Q: What does DFT (r2SCAN) give for Cs1 Cu2 Pa1 Se4 (Amm2, No. 38)?
A: The D_calc is 5.59 g/cm³, the E_coh is 4.25 eV/atom and the total density of states (TDOS) at E_F is 0.309 per eV per atom.

Task: estimate the DFT (r2SCAN) result for Ca3 Li1 Ni1 O6 (R-3c, No. 167).
Answer: D_calc 3.82 g/cm³, E_hull (compound itself excluded from the hull) 46 meV/atom, E_coh 5.00 eV/atom and total density of states (TDOS) at E_F 0.70 per eV per atom

Q: What does DFT-PBEsol give for Al1 Bi2 In1 (Pmn21, No. 31)?
A: The D_calc is 6.675 g/cm³ and the mean NN distance is 2.784 Å.

Task: estimate the DFT (r2SCAN) result for Fe1 Ge3 Tc4 (P-31m, No. 162).
Answer: D_calc 9.94 g/cm³, E_hull (compound itself excluded from the hull) 97 meV/atom, E_coh 5.21 eV/atom and total density of states (TDOS) at E_F 0.73 per eV per atom

Task: estimate the DFT (r2SCAN) result for La2MnFe3As4 (P-4m2) (remark: not the ground state).
Answer: D_calc 7.236 g/cm³, mean NN distance 2.596 Å, a 4.272 Å, length of lattice vector c 10.06 Å and avg. 1NN shell distance (Fe site) 2.468 Å

Q: What does DFT (r2SCAN) give for Be2Zn3Al5As5Te5 (P2221)?
A: The D_calc is 4.63 g/cm³, the E_hull (compound itself excluded from the hull) is 23 meV/atom and the E_coh is 3.34 eV/atom.

Task: estimate the DFT (r2SCAN) result for Bi14WO24 (P1).
Answer: D_calc 8.70 g/cm³, E_hull (compound itself excluded from the hull) 5 meV/atom and E_coh 4.18 eV/atom

Q: What does r²SCAN+rVV10 give for SrAuIn (Pnma)?
A: The D_calc is 8.58 g/cm³, the E_hull (compound itself excluded from the hull) is -35 meV/atom, the E_coh is 3.54 eV/atom and the total density of states (TDOS) at E_F is 0.37 per eV per atom.